1. BaSm2PdO5 (space group P4/mbm): r2SCAN shifted to the HSE06 gap n(0) 2.16, electronic part of the relative permittivity (ε_el) 4.65, n at 589 nm 2.21, static electronic birefringence 0.065, birefringence value (Δn) at λ = 589 nm 0.080, Abbe number (ν_d) 29
2. MgCd4S5 (space group I-4), neutral V(S), 2c site (0, 0.5, 0.25), under S-rich conditions: r2SCAN+rVV10 unrelaxed defect formation energy 3.75 eV, change in net magnetic moment 0.0 μB
3. a-Al0.28Si0.27K0.25B0.2Ox: r2SCAN+rVV10 (remark: a learned potential made the glass) average Born dynamical charge of aluminum 2.58 e, average Born dynamical charge of boron 2.01 e, average Born dynamical charge of potassium 1.18 e, average Born dynamical charge of oxygen -1.61 e, average Born dynamical charge of silicon 3.00 e
4. Sc3MoO6 (space group R-3): r2SCAN+U elastic stiffness C11 288 GPa, elastic stiffness C12 120 GPa, elastic stiffness C13 147 GPa, elastic stiffness C33 261 GPa, elastic stiffness C44 76.1 GPa, elastic stiffness C14 -3.9 GPa
5. MgZnGaAl2 (space group I4mm): r2SCAN volume per atom 18 Å³ per atom
6. C24H18CuN2O8 (space group P-1): r2SCAN+rVV10 elastic stiffness C11 13.0 GPa, elastic stiffness C12 8.6 GPa, elastic stiffness C13 10.4 GPa, elastic stiffness C22 63.9 GPa, elastic stiffness C23 10.4 GPa, elastic stiffness C33 97.0 GPa
7. KNpSnCl6 (space group P-31c): r2SCAN+rVV10 m(Np) 3.69 μB
8. K2CoSiO4 (space group Pca21): r2SCAN+U minimum Si–O interatomic distance 1.63 Å, minimum Co–O interatomic distance 1.96 Å, minimum K–O interatomic distance 2.61 Å
9. InS (indium(II) sulfide) (space group R-3m): r2SCAN+D3(BJ) enthalpy of formation -0.7 eV/atom [experiment: InS (Pnnm): formation enthalpy = -33 kcal/mol (298 K)]
10. KIrAsO6 (space group P312): r2SCAN shifted to the HSE06 gap n_⊥c (λ = 589 nm) 2.59, index of refraction for c-polarized light (589 nm) 2.11
11. kesterite-type copper zinc silicon selenide: HSE06 magnetization M 0.0 μB/atom
12. BiIr2O6 (space group P-31m): r2SCAN G 58.9 GPa, E-modulus 156 GPa, Poisson's ratio ν 0.32, density 9.91 g/cm³, bulk modulus under hydrostatic loading 134 GPa, Ranganathan–Ostoja-Starzewski anisotropy index 0.79
13. Ag2S3 (space group Fdd2): r2SCAN and r2SCAN+rVV10 largest linear electro-optic coefficient 2.42 pm/V, maximum electro-optic figure of merit n³r 50.7 pm/V, highest n³r normalized by the relative permittivity in the field direction 5.56 pm/V
14. Cu2FeTi3(PO4)6 (space group P1): r2SCAN+U density 3.35 g/cm³
15. Y2In3SnTe6 (space group C2/m): r2SCAN+rVV10 average Bader volume of Y 16.7 Å^3, average Bader volume of In 26.8 Å^3, average Bader volume of Sn 25.9 Å^3, average Bader volume of Te 41.2 Å^3
16. Hf3S4Te2 (space group C2/m): r2SCAN+D3(BJ) mean spacing of neighbouring layers 6.580 Å